Calculated properties

Formula	Space group	Method	E_hull [meV atom⁻¹]	Cohesive energy E_c [eV/atom]	DOS at E_F [per eV per atom]	Band value of the electronic specific heat coefficient [mJ/(mol K²)]	ρ [g/cc]
Zr2Pd3Zn intermetallic	P4mm	r2SCAN	0.0	4.90	0.49	6.90	9.16
ScZr3C4 (scandium zirconium carbide)	P2/c	r2SCAN	53	7.29	0.29	5.44	5.86